chalcopyrite As2CdSi, temperature: 300, grain: 20, mass of: Cd, mass: 24.3 by Boltzmann equation in r²SCAN+rVV10, with Cd's mass set to 24.3 => directionally averaged κL at 300 K from the r2SCAN phonon BTE with one element's mass altered 15.47 W m⁻¹ K⁻¹, maximum directional κL at 300 K from the r2SCAN phonon Boltzmann transport equation with one element's mass modified 16.31 W m⁻¹ K⁻¹, minimum over directions of the lattice thermal conductivity κl at 300 K from r2SCAN Boltzmann transport with mass substitution on one element 13.81 W m⁻¹ K⁻¹, lattice thermal conductivity anisotropy κ_max/κ_min at 300 K with one element's mass changed (BTE, r2SCAN) 1.18, r2SCAN BTE isotope-pure κph at T = 300 K, averaged over directions, with one element assigned a different mass 15.56 W m⁻¹ K⁻¹, average phonon linewidth-to-frequency ratio at 300 K from the r2SCAN Boltzmann transport equation with the mass of one element modified 0.70 %
Sc2SiS (R-3m), temperature: 300, grain: 20, mass of: S, mass: 128.0 by Boltzmann equation in r²SCAN, with S's mass set to 128 (remark: without scattering by electrons; metallic, and in good metals electrons carry most of the heat; the lattice part leaves out scattering by electrons, so may be too high) => directionally averaged κL at 300 K from the r2SCAN phonon BTE with one element's mass altered 9.18 W m⁻¹ K⁻¹, maximum directional κL at 300 K from the r2SCAN phonon Boltzmann transport equation with one element's mass modified 9.74 W m⁻¹ K⁻¹, minimum over directions of the lattice thermal conductivity κl at 300 K from r2SCAN Boltzmann transport with mass substitution on one element 8.90 W m⁻¹ K⁻¹, lattice thermal conductivity anisotropy κ_max/κ_min at 300 K with one element's mass changed (BTE, r2SCAN) 1.09, r2SCAN BTE isotope-pure κph at T = 300 K, averaged over directions, with one element assigned a different mass 9.39 W m⁻¹ K⁻¹, a-axis lattice thermal conductivity κ_lat at 300 K with mass substitution on one element (r2SCAN, phonon BTE) 8.90 W m⁻¹ K⁻¹
Cd2Te3Zn (No. 44), temperature: 300, grain: 50, mass of: Cd, mass: 200.6 by Boltzmann equation in r²SCAN, with Cd's mass set to 200.6 => directionally averaged κL at 300 K from the r2SCAN phonon BTE with one element's mass altered 3.64 W m⁻¹ K⁻¹, maximum directional κL at 300 K from the r2SCAN phonon Boltzmann transport equation with one element's mass modified 3.99 W m⁻¹ K⁻¹, minimum over directions of the lattice thermal conductivity κl at 300 K from r2SCAN Boltzmann transport with mass substitution on one element 3.36 W m⁻¹ K⁻¹, lattice thermal conductivity anisotropy κ_max/κ_min at 300 K with one element's mass changed (BTE, r2SCAN) 1.19, r2SCAN BTE isotope-pure κph at T = 300 K, averaged over directions, with one element assigned a different mass 3.69 W m⁻¹ K⁻¹, average phonon linewidth-to-frequency ratio at 300 K from the r2SCAN Boltzmann transport equation with the mass of one element modified 2.26 %